Computed values

DFT-PBEsol run on cesium hafnium oxide (Cs2HfO3) [Cmce] finished: minimum optical phonon frequency ω_min at the Γ point (imaginary modes negative) = 22.19 1/cm, average ε∞ = 3.165, zero-frequency electronic refractive index (directional average) = 1.779
DFT-PBEsol run on cadmium tin selenide (Cd3SnSe4) [I-42m], -1% uniaxial strain along [100] finished: minimum optical phonon frequency ω_min at the Γ point (imaginary modes negative) = 31.00 1/cm